{"compound": "intermetallic Al2RuCu", "space_group": "No. 225", "method": "vdW-DF2", "conventional cell volume [Å³]": 230.4, "number of formula units Z": 4, "volume per atom [Å³]": 14.40}
{"compound": "LaRuGeSi2", "space_group": "No. 42", "method": "HISS", "conventional cell volume (20 atoms) [Å³]": 365.8}
{"compound": "CaCd2As2", "space_group": "P-3m1", "method": "LAK", "conventional cell volume [Å³]": 127.0, "number of atoms in the cell": 5}
{"compound": "lead cobalt fluoride PbCo7F16", "space_group": "No. 5", "method": "r2SCAN+U", "conventional cell volume [Å³]": 556.8, "number of atoms in the cell": 48}